First-principles data

Compound & Space group & System & Functional & Cell volume per atom [A^3/atom] \\
\hline
NdRh6Ge4 & P-6m2 & at 12 GPa & r2SCAN & 14.8 \\
Li4Ni3Ti3Nb2O16 & Cm & - & r²SCAN+U & 10.8 \\
monoclinic AuPd$_{4}$ & C2/m & - & HSE06 & 15.5 \\
tetragonal Ra$_{2}$TeF$_{2}$ & I4/mmm & - & PET-MAD-S 1.6 (machine-learned potential) & 31.1 \\